DFT results

* orthorhombic C5H5NO2 (P212121): r2SCAN+rVV10 density of states effective mass for electrons 9.4 m0, effective density of states at the conduction band edge at 300 K 7.2e+20 cm⁻³, energy difference between the first and second conduction bands 0.00 eV, hole eff. mass 11 m0, mh* (DOS) 21 m0, effective density of states in the valence band at 300 K 2.3e+21 cm⁻³